Q: What does DFT (PBE) give for beta-germanium(IV) nitride (input structure in space group P63/m)?
A: The static k value is 10.2.
In the lab, Ge3N4 (phase not stated) shows a static permittivity of 6.5 (film).

Q: What does DFT-LDA give for RbMgScN₂ (P4̄m2)?
A: The static k value is 11.0.

Task: estimate the r2SCAN meta-GGA result for MgZn₄S₅ (R3m) (-1.5% isotropic strain within the (0001) plane).
Answer: static k value 7.9

Task: estimate the r2SCAN meta-GGA result for potassium tetracyanothallate(III) (I4₁/a).
Answer: static k value 6.9

Task: estimate the r2SCAN meta-GGA result for NaTbSi₂O₆ (P1̄).
Answer: static k value 7.5

Task: estimate the r2SCAN+D4 result for Li₂IBr (R3̄m).
Answer: static k value 16.9

Task: estimate the DFT-LDA result for Ca₂TiSnO₆ (I4/m).
Answer: static k value 47.6

Task: estimate the r2SCAN meta-GGA result for nordenskiöldine (CaSn(BO₃)₂).
Answer: static k value 8.5